Computed values

| Crystal | Symmetry | Case | Method | Result | measured |
|---|---|---|---|---|---|
| monoclinic ZrS$_3$ | P2$_1$/m | - | PBE+D3(BJ) | lowest Γ-point phonon frequency excluding acoustic modes (imaginary reported as negative) 78.95 cm-1 | - |
| α-Zr | P63/mmc | at 2 GPa | r2SCAN | lowest Γ-point phonon frequency excluding acoustic modes (imaginary reported as negative) 87.13 cm-1; phonon-limited in-plane resistivity ρ$_{ab}$ at 300 K 44.06 μΩ·cm; 300 K lattice-scattering resistivity along c 36.95 μΩ·cm; dimensionless electron–phonon coupling λ$_{el}$-ph 0.546; 300 K electron mean free path 3.929 nm | Zr (P63/mmc) at ambient pressure: electron–phonon coupling constant 0.41 (empirical value); Zr (α hcp, P63/mmc) at ambient pressure: resistivity 40 μΩ cm |